First-principles data

At the r²SCAN level, Nd6Mg23C [Fm-3m] shows an energy above hull of 0.0 meV/atom, a states at Fermi level of 0.63 per eV per atom, an unenhanced Sommerfeld coefficient of 44.7 mJ/(mol K²) and a density of 3.21 g/cm³.
According to a learned potential, harmonic, at constant volume, without any electrons' part, on a structure that the potential relaxed and DFT didn't, Hf2WB6 [R-3m] has a harmonic heat capacity at 298 K by a learned potential of 145.8 J/(mol K).
At the r²SCAN level, Fe2CoRhP2 [Pmc21] shows an energy above hull of 44 meV/atom, a cohesive energy of 4.84 eV/atom, a states at Fermi level of 0.48 per eV per atom, an unenhanced Sommerfeld coefficient of 6.84 mJ/(mol K²) and a density of 8.16 g/cm³.
According to r²SCAN+rVV10, amorphous Si–Al–O–N (20.7 at.% Si, 16.3 at.% Al, 57.3 at.% O and 5.7 at.% N) (remark: a learned potential made the glass) has a vibrational entropy at 300 K of 1.62 k_B per atom and a zero-point energy of 99.6 meV/atom.
At the r²SCAN level, Mg4IrCu [I422] shows an energy above hull of 0.0 meV/atom, a cohesive energy of 3.26 eV/atom, a states at Fermi level of 0.18 per eV per atom, an unenhanced Sommerfeld coefficient of 2.58 mJ/(mol K²), a density of 5.44 g/cm³ and a formation energy with spin-orbit coupling of -0.277 eV/atom.
According to r²SCAN+rVV10, RbCu2TcBr8 [C2/m] has an energy above hull of 79 meV/atom, a cohesive energy of 3.00 eV/atom, a states at Fermi level of 0.49 per eV per atom, an unenhanced Sommerfeld coefficient of 13.9 mJ/(mol K²) and a density of 4.48 g/cm³.
According to PBEsol+DMFT, ScCr2Si2 [I4/mmm] (cell parameters taken from SmCr2Si2) has an electronic heat capacity coefficient γ of 42.090 mJ/(mol K²).
According to PBEsol+DMFT at 600 K with a fixed double counting, Cr8GaGe3C4 [Pmm2] has a magnetic ions' share of the states at the poorer edge of the gap by DMFT, taken as 0 if there is no gap or a wide band sets it of 0.00 % and an electronic heat capacity coefficient by DMFT of 62 mJ/(mol K²).
According to first-order quasi-harmonic phonons in HSE06 (with r²SCAN's k-mesh correction), calcium-ferrite-type CaGa2O4 has a Reuss bulk modulus at 300 K by HSE06 of 178.4 GPa, a mean linear thermal expansion from 300 to 1000 K by HSE06 of 11.32 10⁻⁶/K, a mean linear thermal expansion at 300 K by HSE06 of 9.7 10⁻⁶/K, a mean Grüneisen parameter at 300 K by HSE06 of 1.71, a heat capacity at constant pressure at 300 K by HSE06 of 137.2 J/(mol K) and a thermal pressure coefficient at 300 K by HSE06 of 5.31 MPa/K.
According to r²SCAN, harmonic, Zr4BN [Imma] has a ratio of the lowest phonon gap's upper edge to its lower (1 if there is no gap) by r2SCAN of 1.76, a zero-point energy by r2SCAN of 53.9 meV per atom and a vibrational entropy at 298 K by r2SCAN of 141.0 J/(mol K).
According to r²SCAN, Nd2MoO4(SeO3)2 [P-1] has an isochoric heat capacity (50 K) of 58 J/(mol K), an isochoric heat capacity (100 K) of 140 J/(mol K), an isochoric heat capacity (200 K) of 236 J/(mol K), an isochoric heat capacity (298 K) of 286 J/(mol K), an isochoric heat capacity (600 K) of 344 J/(mol K) and an isochoric heat capacity (1000 K) of 363 J/(mol K).
According to PBEsol+DMFT, CuIrBr6 [C2/m] has an electronic heat capacity coefficient γ of 18.536 mJ/(mol K²).